Simulation summary

We ran r2SCAN+rVV10 on CsNdHgSe3 (Cmcm) (remark: 4f levels left out) and found that its energy above hull (E<sub>hull</sub>) is 0.0 meV atom⁻¹, its density ρ is 6.15 g/cm³ and its formation energy E<sub>f</sub> calculated with spin–orbit coupling (SOC) is -1.462 eV/atom. As measured, CsNdHgSe3 (Cmcm) has a density of 6.219 g/cm³ (orthorhombic, 153 K, calculated from X-ray cell).

When MgCaTe<sub>2</sub> (P4/mmm, tetragonal) is calculated with vdW-DF3-opt1, the bulk modulus K is 45 GPa.

When ramsdellite-type TiO<sub>2</sub> is calculated with DFT (PBEsol), the lowest zone-centre optic mode frequency (negative when imaginary) is 50.49 cm^-1, the relative permittivity ε<sub>r</sub> (electronic contribution, averaged over directions) is 6.320 and the long-wavelength index of refraction (isotropic average) is 2.514. When TiO2 (phase not stated) is measured, the refractive index is 2.584 (single crystal). When TiO2 (rutile, P42/mnm) is measured, the electronic permittivity is 7 (single crystal, direction not clearly stated).

When O on N's site in C6H5Cu2N5 (P21/c) (site 4e at 0.29 0.06 0.78) is calculated with r2SCAN+rVV10 with HSE06 band edges (remark: further charges may be stable), the N<sub>unpaired</sub> (q = +1) is 0.00 and the N<sub>unpaired</sub> (q = 0) is 1.

When Na<sub>Si</sub> in 3C-SiC (defect formation energy minimized over growth conditions) is calculated with r2SCAN with HSE06 band edges (remark: further charges may be stable), the E<sub>form</sub> (E<sub>F</sub> at midgap) is 6.32 eV.

When Y<sub>4</sub>CoAl<sub>12</sub> (Im-3m, cubic) (spin polarization neglected) is calculated with r2SCAN meta-GGA, the shear modulus is 75.4 GPa and the modulus of elasticity is 176 GPa.

We ran r2SCAN meta-GGA on BaSrAl4 (Imm2) and found that its small-sphere absorption in water over the 400–700 nm range is 10 μm²/μm³ and its small-sphere absorption in water over the 700–1350 nm range is 3.2 μm²/μm³.

We ran r2SCAN+U on BiMnO(PO<sub>4</sub>) (P-1, triclinic) and found that its B/G ratio is 2.04, its compressional wave velocity is 4.36 km s⁻¹, its sound velocity v<sub>T</sub> (shear mode) is 2.37 km s⁻¹, its Debye-averaged speed of sound is 2.65 km s⁻¹, its Debye temperature T<sub>D</sub> is 334 K and its minimum phonon thermal conductivity is 0.91 W/(m·K).